DFT results

Calculations on Ti₆Ga₂C [Fm-3m] with DFT-PBEsol yield a volume of the conventional unit cell (Z = 4) of 533.2 Å³ and a volume per atom of 14.81 Å³.
Calculations on Ca₂Y₂Te₅ [P-3m1] with r2SCAN+rVV10 yield a volume of the conventional unit cell (9 atoms) of 300.8 Å³ and a volume per atom of 33.42 Å³.
With PBE+D3(BJ), we obtain for Sn₃ZrSe₆Te₂ [Pm] a unit-cell volume (Z = 1) of 322.4 Å³ and a volume per atom of 26.87 Å³.
Calculations on YbAuGe [P6₃/mmc] with DFT-PBE yield a cell volume V of 129.2 Å³, a number of atoms in the cell of 6 and a volume per atom of 21.53 Å³.
Calculations on Cs₂SrMnBr₆ [P-3m1] with DFT-r2SCAN yield a unit cell volume (Z = 1) of 385.6 Å³ and a volume per atom of 38.56 Å³.
Calculations on KBaB₅O₉ [P2₁/c] with DFT-r2SCAN yield a cell volume V of 804.5 Å³, a number of atoms in the cell of 64 and a volume per atom of 12.57 Å³.
Calculations on Mn₃Ni [I4/mmm] with PET-OMat-S (machine-learned potential) yield a unit cell volume of 91.58 Å³ and a number of formula units Z of 2.
Calculations on hexagonal diamond Sn [P63/mmc] with GFN1-xTB (tight binding) yield a unit cell volume (4 atoms) of 138.1 Å³.
With DFT-r2SCAN, we obtain for Ti₅FeSb₂ [I4/mcm] a unit cell volume (Z = 4) of 556.2 Å³ and a volume per atom of 17.38 Å³.
With DFT-r2SCAN, we obtain for Ti₂NbC [C2/m] a unit-cell volume (8 atoms) of 114.3 Å³.
With DFT (LDA), we obtain for Zr₇W₂Ge₂C₈ [P6₃/mmc] a cell volume V of 492.1 Å³, a number of formula units Z of 2 and a volume per atom of 12.95 Å³.
Calculations on Zr₂TaMn₃ [P4/mmm] with MACE-MPA-0 (machine-learned potential) yield a unit-cell volume of 93.94 Å³, a number of atoms in the cell of 6 and a volume per atom of 15.66 Å³.
With MACE-MPA-0 (machine-learned potential), we obtain for perovskite RbMnF3 [Pm-3m] a volume of the conventional unit cell (5 atoms) of 81.22 Å³ and a volume per atom of 16.24 Å³.
Calculations on SrCuIn₃ [I4mm] with SevenNet-0 (machine-learned potential) yield a unit cell volume of 256.3 Å³, a number of formula units Z of 2 and a volume per atom of 25.63 Å³.
With optB88-vdW, we obtain for scandium tantalate [P-4m2] a unit cell volume (6 atoms) of 63.60 Å³.
With DFT-r2SCAN, we obtain for Y₆Pt₇As₅ [P-62m] a volume of the unit cell (18 atoms) of 365.6 Å³ and a volume per atom of 20.31 Å³.
Calculations on InGaAl₂N₄ [P1] with PET-OMAD-S (machine-learned potential) yield a unit cell volume of 189.2 Å³ and a number of formula units Z of 2.
Calculations on YRh₃Sn₂ [P6mm] with DFT-HSE06 yield a cell volume of 116.9 Å³, a number of formula units Z of 1 and a volume per atom of 19.49 Å³.
Calculations on In2GaN3 [Pm] with DFT-HSE06 yield a volume of the conventional unit cell of 168.2 Å³ and a number of formula units Z of 2.
With DFT-r2SCAN, we obtain for Li2PtCu [Fm-3m] a cell volume of 195.0 Å³, a number of atoms in the cell of 16 and a volume per atom of 12.19 Å³.
Calculations on KSc₂Ta₇C₉ [P4/mmm] with DFT-r2SCAN yield a cell volume V of 244.0 Å³, a number of atoms in the cell of 19 and a volume per atom of 12.84 Å³.
With SOGGA, we obtain for WAg₂Ni [P4/mmm] a volume of the unit cell of 59.12 Å³ and a number of atoms in the cell of 4.
With CHGNet 0.3.0 (machine-learned potential), we obtain for MnFeCo₃Ni₃ [P4mm] a unit cell volume (8 atoms) of 87.36 Å³.
Calculations on CaMg2Al6O12 [P-6] with DFT-HSE06 yield a conventional cell volume (21 atoms) of 185.0 Å³.
With DFT-r2SCAN, we obtain for AgScS₂ [R3m] a unit cell volume (hexagonal axes) of 250.3 Å³, a number of atoms in the cell of 12 and a volume per atom of 20.86 Å³.
Calculations on RbMgInP2 [C2/m] with r2SCAN+rVV10 yield a unit cell volume of 565.0 Å³ and a number of atoms in the cell of 20.
With r2SCAN+rVV10, we obtain for Ca₁₁Bi₁₀ [I4/mmm] a unit cell volume of 2639 Å³ and a number of atoms in the cell of 84.
Calculations on wurtzite cadmium oxide with WC yield a unit cell volume of 64.86 Å³ and a number of atoms in the cell of 4.
With DFT-r2SCAN, we obtain for Ti₂Rh [I4/mmm] a unit cell volume (6 atoms) of 91.21 Å³.
With rVV10, we obtain for Lu₂PbCl₂ [R-3m] a unit cell volume (hexagonal axes) of 415.0 Å³ and a number of formula units Z of 3.
With DFT-PBEsol, we obtain for In₄Al₂AsSb₅ [C2] a unit cell volume (24 atoms) of 756.0 Å³ and a volume per atom of 31.50 Å³.
Calculations on cubic sodium tetraselenophosphate with DFT-r2SCAN yield a volume of the conventional unit cell (Z = 2) of 390.2 Å³.